Formula & Space group & Theory & Result \\
\hline
Sr2FeSbO6 & Fm-3m & r2SCAN + spin-orbit coupling & magnetic anisotropy ΔE -0.16 meV per magnetic atom \\
CoNi$_4$Al$_5$ & P4/mmm & r2SCAN + spin-orbit coupling & magnetic anisotropy ΔE -0.012 meV per magnetic atom; magnetization due to electron spin 0.06 T \\
CrRh$_5$P & P4/mmm & r2SCAN + spin-orbit coupling & magnetic anisotropy ΔE 0.10 meV per magnetic atom \\